Computed values

Cd3Mg2Se3Te2 (space group R3m) by r²SCAN+rVV10 -> unit cell volume (hexagonal axes, 30 atoms) 899.1 Å³, volume per atom 29.97 Å³
PbSnCs4Sb4 (space group I222) by mBEEF -> unit cell volume 998.7 Å³, number of atoms in the cell 20, volume per atom 49.94 Å³
TaIrO5 (space group P2/c) by r²SCAN+rVV10 -> cell volume (28 atoms) 311.9 Å³
WTiN (space group R3m) by DFT (PBEsol) -> cell volume V (hexagonal axes) 107.1 Å³, number of atoms in the cell 9
Pd15La16GeSb32 (space group I-42m) by DFT (r2SCAN) -> cell volume V 3331 Å³, number of formula units Z 2, volume per atom 26.02 Å³
Sc3HfZr2 (space group Pmmn) by DFT (r2SCAN) -> unit-cell volume (12 atoms) 286.0 Å³
TaFeIrAl (space group F-43m) by DFT (PBEsol) -> unit cell volume (16 atoms) 223.0 Å³
Pt3Ni3GeSi5 (space group P4mm) by DFT (r2SCAN) -> cell volume V 160.2 Å³, number of formula units Z 1
Cu3NaO2 (space group Ibam) by r²SCAN+U -> unit-cell volume (24 atoms) 306.2 Å³
AuCu3I4 (space group P-43m) by DFT (PBEsol) -> unit cell volume (Z = 1) 221.4 Å³, volume per atom 27.68 Å³
Sm5As2O10Cl (space group C2/m) by DFT (r2SCAN) -> conventional cell volume (36 atoms) 552.2 Å³, volume per atom 15.34 Å³
Cd2RbCsAs2 (space group P4mm) by r²SCAN+SOC -> volume of the unit cell 185.7 Å³, number of formula units Z 1, volume per atom 30.96 Å³
SnHf3O8 (space group I-42m) by PET-OMat-S (machine-learned potential) -> unit-cell volume (24 atoms) 274.2 Å³, volume per atom 11.43 Å³
FeCo4Pt (space group P6/mmm) by EAM (force field) -> cell volume V (Z = 1) 69.30 Å³
211 MAX phase AlV2C by DFT (r2SCAN) -> unit cell volume (Z = 2) 94.56 Å³
Sn3CSi12 (space group P3m1) by DFT (PBEsol) -> volume of the conventional unit cell 330.4 Å³, number of formula units Z 1
Zn2Cd2S3Se (space group Cmm2) by PET-OMAD-S (machine-learned potential) -> unit-cell volume 361.8 Å³, number of formula units Z 2, volume per atom 22.62 Å³
Ca2ScTaO6 (space group Fm-3m) by MS-PBEl -> conventional cell volume (40 atoms) 527.6 Å³, volume per atom 13.19 Å³
CuNaSe (space group P6_3/mmc) by PBE0-1/3 -> unit cell volume (6 atoms) 120.7 Å³
B2 CuPd (space group Pm-3m) by DFT-LDA -> unit-cell volume (Z = 1) 25.27 Å³, volume per atom 12.63 Å³
Ta2Mg2O7 (space group Fd-3m) by r²SCAN+D3(BJ)-ATM -> unit-cell volume (88 atoms) 1050 Å³
Pd2Cl5F3 (space group Cm) by hybrid DFT (HSE06) -> unit cell volume 397.5 Å³, number of formula units Z 2
CsCl-type LiPd (space group Pm-3m) by DFT (PBEsol) -> volume of the unit cell (2 atoms) 25.32 Å³, volume per atom 12.66 Å³
Pb3SrBa2O9 (space group Pm) by DFT (r2SCAN) (remark: doubtful) -> unit cell volume (Z = 1) 234.7 Å³
antiperovskite Li3HSe by r²SCAN+rVV10 -> unit cell volume (Z = 1) 60.30 Å³
Y6C3Se2S (space group C2/m) by DFT (r2SCAN) -> volume of the conventional unit cell (Z = 2) 475.8 Å³
ZrTiS3Se (space group Pm) by rVV10 -> cell volume 133.1 Å³, number of atoms in the cell 6
Ti3C2V (space group P6_3/mmc) by r²SCAN+SOC -> conventional cell volume (Z = 2) 148.0 Å³, volume per atom 12.33 Å³
VTiSTe3 (space group P3m1) by rVV10 -> volume of the unit cell (6 atoms) 151.9 Å³
HfSi4C5 (space group P3m1) by GFN1-xTB (tight binding) -> conventional cell volume 122.8 Å³, number of atoms in the cell 10
Bi2Sn2Mg (space group Cmc2_1) by MACE-MPA-0 (machine-learned potential) -> unit cell volume (20 atoms) 583.0 Å³
Ti6Ga2P (space group P-62m) by PET-OMat-S (machine-learned potential) -> unit cell volume 144.6 Å³, number of formula units Z 1